Simulation summary

PET-OMat-S (machine-learned potential) predicts that NiLaSi (I41md) has a cell volume of 244.5 Å³ and a number of atoms in the cell of 12. r²SCAN+rVV10 gives TlSe-type InTlTe2 a unit cell volume of 524.6 Å³ and a number of atoms in the cell of 16.